Computed values

rhombohedral TaZrC$_{2}$ in R$\bar{3}$m was studied in PBEsol + SOC, where its temperature coefficient of resistivity at 300 K equals 0.46 % per K, its 77 K resistivity equals 1.5 μΩ-cm, its 8 nm wire resistivity at 300 K along the best of three axes equals 29 μΩ-cm, its current-weighted average electron MFP ⟨ℓ⟩ at 300 K equals 7.0 nm, its τ$_{Drude}$ (300 K) equals 8.6 fs and its electronic thermal conductivity κ$_{e}$ at 300 K estimated using the Wiedemann-Franz law equals 47 W/(m·K).
Within PBEsol + SOC, Pt5AgP in P4/mmm is found to have a temperature coefficient of resistivity at 300 K of 0.35 % per K, a 77 K resistivity of 5.2 μΩ-cm, a 8 nm wire resistivity at 300 K along the best of three axes of 39 μΩ-cm, a current-weighted average electron MFP ⟨ℓ⟩ at 300 K of 5.0 nm, a τ$_{Drude}$ (300 K) of 9.3 fs and an electronic thermal conductivity κ$_{e}$ at 300 K estimated using the Wiedemann-Franz law of 27 W/(m·K).
Within PBEsol + SOC, orthorhombic AuY$_{2}$ in Pnma is found to have a temperature coefficient of resistivity at 300 K of 0.35 % per K, a 77 K resistivity of 21 μΩ-cm, a 8 nm wire resistivity at 300 K along the best of three axes of 110 μΩ-cm, a current-weighted average electron MFP ⟨ℓ⟩ at 300 K of 2.8 nm, a τ$_{Drude}$ (300 K) of 9.5 fs and an electronic thermal conductivity κ$_{e}$ at 300 K estimated using the Wiedemann-Franz law of 7.0 W/(m·K).
monoclinic VB$_{3}$ in C2/m was studied in DFT-r2SCAN, where its temperature coefficient of resistivity at 300 K equals 0.57 % per K, its 77 K resistivity equals 0.36 μΩ-cm, its 8 nm wire resistivity at 300 K along the best of three axes equals 32 μΩ-cm, its current-weighted average electron MFP ⟨ℓ⟩ at 300 K equals 18 nm, its τ$_{Drude}$ (300 K) equals 36 fs and its electronic thermal conductivity κ$_{e}$ at 300 K estimated using the Wiedemann-Franz law equals 51 W/(m·K).
ThOs2Si2 in I4/mmm was studied in DFT-r2SCAN, where its temperature coefficient of resistivity at 300 K equals 0.37 % per K, its 77 K resistivity equals 3.9 μΩ-cm, its 8 nm wire resistivity at 300 K along the best of three axes equals 23 μΩ-cm, its current-weighted average electron MFP ⟨ℓ⟩ at 300 K equals 7.0 nm, its τ$_{Drude}$ (300 K) equals 12 fs and its electronic thermal conductivity κ$_{e}$ at 300 K estimated using the Wiedemann-Franz law equals 33 W/(m·K).
Within DFT-r2SCAN, rhombohedral Y$_{8}$C$_{3}$O in R$\bar{3}$m is found to have a temperature coefficient of resistivity at 300 K of 0.39 % per K, a 77 K resistivity of 5.6 μΩ-cm, a 8 nm wire resistivity at 300 K along the best of three axes of 52 μΩ-cm, a current-weighted average electron MFP ⟨ℓ⟩ at 300 K of 5.3 nm, a τ$_{Drude}$ (300 K) of 14 fs and an electronic thermal conductivity κ$_{e}$ at 300 K estimated using the Wiedemann-Franz law of 16 W/(m·K).
Within PBEsol + SOC, tetragonal IrLaGe in I4$_{1}$md is found to have a temperature coefficient of resistivity at 300 K of 0.34 % per K, a 77 K resistivity of 24 μΩ-cm, a 8 nm wire resistivity at 300 K along the best of three axes of 120 μΩ-cm, a current-weighted average electron MFP ⟨ℓ⟩ at 300 K of 3.1 nm, a τ$_{Drude}$ (300 K) of 8.3 fs and an electronic thermal conductivity κ$_{e}$ at 300 K estimated using the Wiedemann-Franz law of 6.4 W/(m·K).